DFT results

Crystal & Symmetry & Functional & Remark & Result \\
\hline
Pr$_4$NS$_3$Cl$_3$ & #186 & HSE06 & 4f levels left out & calculated least direct gap 4.00 eV \\
AlSe & #194 & HSE06 & - & calculated least direct gap 2.96 eV; calculated band gap with spin-orbit coupling 1.79 eV \\